We ran optB88-vdW on the lanthanum gallium aluminum silicide La2GaAl2Si3 in Pm, No. 6 (remark: doubtful: it includes the strain energy of another functional's geometry) and found that its energy of mixing from La2GaAl5 and La2GaSi5 in the Amm2 structure is -25.24 meV/atom.